| crystal | symmetry | system | method | frequency of the lowest Γ-point optical mode (negative values denote imaginary frequencies) [cm^-1] |
|---|---|---|---|---|
| δ-Pd2Al3 | P-3m1 | at 4.5 GPa | HSE06 | 157.7 |